Calculated properties

r²SCAN+rVV10 run on Hf2Br3Cl3 (space group Pmmn) finished: unit cell volume (16 atoms) = 450.2 Å³
SevenNet-0 (machine-learned potential) run on LaPdIn2 (space group Cmcm, orthorhombic) (remark: doubtful: it relaxed to a cell whose proportions differ from the given one's by over 8%) finished: unit cell volume (16 atoms) = 390.3 Å³